First-principles data

CdNb/HfO₂ interface
functional: r²SCAN with HSE06 band edges
remark: a learned potential made the glass; doubtful
hole barrier: 4.127 eV

W₅Mo (P3̄m1)
functional: r²SCAN+rVV10
magnetic moment: 0.00 μB per atom

CoNiZnGe (I4̄m2)
functional: PBEsol
density of states within about 0.2 eV of the Fermi level: 0.586 states/eV per atom
mean Fermi velocity: 4.115 10⁵ m/s
shear modulus (Hill average): 56.81 GPa
Young's modulus (Hill average): 155.1 GPa
elastic constant C11: 256.7 GPa
elastic constant C12: 139.9 GPa

Pt₂Cu₃Au₃ (Immm)
functional: r2SCAN
elastic constant (C11): 196 GPa
elastic constant (C12): 167 GPa
elastic constant (C13): 166 GPa
elastic constant (C22): 235 GPa
elastic constant (C23): 151 GPa
elastic constant (C33): 216 GPa

K2CuCl3 (Pnma), holes
functional: HSE06 + SOC
highest power factor over relaxation time (300 K): 13 ×10¹⁰ W/(m K² s)
highest power factor over relaxation time (600 K): 21 ×10¹⁰ W/(m K² s)
highest power factor over relaxation time (900 K): 24 ×10¹⁰ W/(m K² s)

amorphous Ta79La14Al7 oxide
functional: r²SCAN+rVV10
remark: a learned potential made the glass
harmonic heat capacity (100 K): 0.135 J/(g K)
harmonic heat capacity (150 K): 0.195 J/(g K)
harmonic heat capacity (200 K): 0.241 J/(g K)
harmonic heat capacity (250 K): 0.276 J/(g K)
harmonic heat capacity (300 K): 0.303 J/(g K)
harmonic heat capacity (400 K): 0.339 J/(g K)

AuSe₂Br₆ (P1̄)
functional: r²SCAN+rVV10
nearest neighbours (Se–Br): 2.33 Å
nearest neighbours (Au–Br): 2.54 Å

In₃As₂Sb (Immm), (001) in-plane biaxial strain of +1%
functional: PBEsol
density of states within about 0.2 eV of the Fermi level: 0.554 states/eV per atom
energy relative to the unstrained cell: 1.220 meV/atom
mean in-plane stress, positive in tension: 0.790 GPa

MgSb (Pnma)
functional: r²SCAN+rVV10
interband ε2 (3 eV): 7.1
interband ε2 (5 eV): 8.5

Mn2RuGe (F-43m)
functional: r²SCAN+DMFT at 600 K with a fixed double counting
magnetic ions' share of the states at the poorer edge of the gap by DMFT, taken as 0 if there is no gap or a wide band sets it: 0.00 %

C₁₄H₁₆O (P1̄)
functional: r²SCAN+rVV10
mean Bader basin volume (C): 9.2 Å³
mean Bader basin volume (H): 6.6 Å³
mean Bader basin volume (O): 16.5 Å³

Mg₇Al₂₂O₄₀ (Cm)
functional: r2SCAN
remark: without LO-TO splitting
highest zone-center phonon: 913 cm⁻¹

Na2PtIn (F-43m)
functional: r2SCAN
shear modulus: 17 GPa
Young's modulus: 45 GPa

InS (P6₃/mmc)
functional: r²SCAN + SOC
valence spin splitting: 0.00 meV
valence spin splitting coefficient α: 0.00 eV Å
conduction spin splitting: 0.00 meV
conduction spin splitting coefficient α: 0.00 eV Å

FeNi2Cu (Pmmm)
functional: r2SCAN
reflectance (450 nm): 63 %
reflectance (550 nm): 64 %
reflectance (633 nm): 61 %
reflectance (650 nm): 62 %

CsRb₂CdF₅ (Immm)
functional: HSE06+BSE
binding energy of the lowest direct exciton: 1.304 eV
energy of the lowest bright exciton: 5.479 eV
refractive index at 589 nm with excitons: 1.549

Cr3Ti(PO4)6 (P1)
functional: r²SCAN+U
shear modulus: 45.0 GPa
Young's modulus: 108 GPa
Poisson ratio: 0.20
density: 3.03 g/cm³
hydrostatic bulk modulus: 59.5 GPa
universal anisotropy index: 0.63

Ti₂CuB₂ (Cmmm)
functional: r2SCAN
lowest optical phonon at the zone centre (negative if imaginary): 189.2 cm⁻¹

Mg14CuAl (P-6m2)
functional: r2SCAN
mean Bader charge (Cu): -2.84 e
mean Bader charge (Al): -3.60 e

TlRu2(P2O7)2 (P-1)
functional: r2SCAN
distance to the next valence band of its spin: 0.01 eV

ZrWAl (Imma)
functional: r2SCAN
states at the Fermi level per eV per atom of its element (Zr 4d): 1.16
states at the Fermi level per eV per atom of its element (W 5d): 0.67
states at the Fermi level per eV per atom of its element (Al 3p): 0.17

C3H6N10O (P21/c)
functional: r²SCAN + SOC
valence spin splitting: 0.00 meV
valence spin splitting coefficient α: 0.00 eV Å
conduction spin splitting: 0.00 meV
conduction spin splitting coefficient α: 0.00 eV Å

Na₅AuO₂Te (P4/mmm)
functional: HSE06
computed band gap: 2.37 eV

ScZn3InO6 (R3m), Zr substituting for In, 1 in 4
functional: r²SCAN+D3(BJ)
computed widest gap near the Fermi level: 1.832 eV
computed gap between filled and empty levels: 0.000 eV

InGeF₃ (P2₁)
functional: r²SCAN+rVV10
electrons per atom (filled shells, Ge 4p): 1.1
band centre from the valence band top (filled shells, Ge 4p): -4.28 eV
electrons per atom (filled shells, F 2p): 5.6
band centre from the valence band top (filled shells, F 2p): -4.88 eV

C₁₄H₁₂MnNO₃ (P1̄)
functional: r²SCAN+rVV10
field gradient Vzz (N): -10.4 ×10²¹ V/m²
field gradient's asymmetry (N): 0.04
quadrupole coupling size (N): 5.13 MHz
highest NQR line (N): 3.90 MHz
field gradient Vzz (Mn): 7.09 ×10²¹ V/m²
field gradient's asymmetry (Mn): 0.40

PrErH2Cl4 (P-6m2), H vacancy, site 1f at 2/3 1/3 0.5
functional: r²SCAN+rVV10 with HSE06 band edges
remark: further charges may be stable; 4f levels left out
transition level above valence band (+1/0): 3.42 eV
transition level below conduction band (+1/0): 1.58 eV
transition level above valence band (0/-1): 4.82 eV
transition level below conduction band (0/-1): 0.18 eV

K₂CaMgSb₂ (P4̄m2), temperature: 600 K
functional: r²SCAN+rVV10
lattice thermal conductivity (a): 1.2 W/(m K)
lattice thermal conductivity (b): 1.2 W/(m K)
lattice thermal conductivity (c): 0.63 W/(m K)

VFeSi (Amm2)
functional: r2SCAN
mean Bader charge (V): 1.03 e
mean Bader charge (Fe): -0.24 e
mean Bader charge (Si): -0.79 e

Ba₄PoO₆ (R3̄c)
functional: r2SCAN
electrons per atom (filled shells, Ba 5p): 5.9
band centre from the valence band top (filled shells, Ba 5p): -11.89 eV
electrons per atom (filled shells, Po 6p): 1.8
band centre from the valence band top (filled shells, Po 6p): -4.45 eV
electrons per atom (filled shells, O 2p): 5.2
band centre from the valence band top (filled shells, O 2p): -2.13 eV

LaYZn₂As₂O₂ (P4mm), temperature: 600 K
functional: r2SCAN
median speed (heat carriers along the best direction): 1.9 km/s
median lifetime (heat carriers along the best direction): 2.8 ps

Ag₂VF₈ (C2/m)
functional: HSE06
computed band gap: 0.00 eV